First-principles data

| Crystal | Space group | System | Theory | ΔEf [eV/atom] |
|---|---|---|---|---|
| tetragonal Mn2Rh2Co2AlGa | P-4m2 | superlattice with 2/2 periodicity | DFT (r2SCAN) | -0.5 |
| Na2TbYSe4 | P2/m | - | r²SCAN+rVV10 | -2.0 |
| monoclinic RbMnSnBr5 | C2/c | - | r²SCAN+U+rVV10 | -1.2 |
| thiospinel CuRh2S4 | - | - | vdW-DF2 | -0.5 |